| formula | space group | case | theory | remark | result |
|---|---|---|---|---|---|
| Li4TaO5 | I4/m | - | r2SCAN | - | avg. Bader vol. (Li) 2.9 Å^3; avg. Bader vol. (Ta) 8.8 Å^3; avg. Bader vol. (O) 14.0 Å^3 |
| Al4TiO8 | C2/m | temperature: 300 | HSE06 | - | c-axis lattice thermal conductivity at 300 K from the Boltzmann transport equation with HSE06 14.29 W/m-K |
| K2PbSnBr6 | R3 | - | r²SCAN+rVV10 | - | ΔEf -1.3 eV atom⁻¹ |
| La3Pt8In | R3m | - | r2SCAN | - | electron occupation of the 5s subshell per indium atom 1.3; barycentre of the filled part of the In 5s band referenced to the Fermi energy -5.37 eV; electron occupation of the 5p subshell per indium atom 1.8; barycentre of the filled part of the In 5p band referenced to the Fermi energy -3.67 eV |
| VWIrNi | Pmmm | - | r2SCAN | - | calculated band gap 0.0 eV |
| ScCo2Al | P4/mmm | - | r2SCAN | The state that began with all its spins parallel has moments of quite other sizes, and lies 21 meV per spin above this order in r2SCAN, which is far less than in the model. So its spins don't follow the model, and none of these values can be relied on | TN 412 K; mean-field ordering temperature 482 K; θCW 32 K |
| Sc3Pd2Ga4 | P-6 | - | PBEsol | - | bulk modulus B0 110 GPa |
| ScCoRuSi | F-43m | - | r2SCAN | - | Sc 3d contribution to N(EF) in states per eV per Sc atom 0.022; Co 3d contribution to N(EF) in states per eV per Co atom 0.12; Ru 4d contribution to N(EF) in states per eV per Ru atom 0.078; Si 3p contribution to N(EF) in states per eV per Si atom 0.010 |
| Ti2VSe4 | Cm | - | r2SCAN | - | C44 49.1 GPa; C55 40.6 GPa; C66 47.0 GPa; C15 -11.4 GPa; C25 9.6 GPa; C35 8.3 GPa |
| Ni4Ga4SiGe | C2/m | - | PBEsol | - | bulk modulus B0 142 GPa |
| AgAl3(BO3)4 | R32 | - | r2SCAN | - | calculated band gap 0.0 eV |
| Pb on diamond(110) | - | - | r2SCAN | - | energy per unit interface area 4.30 J m-2 |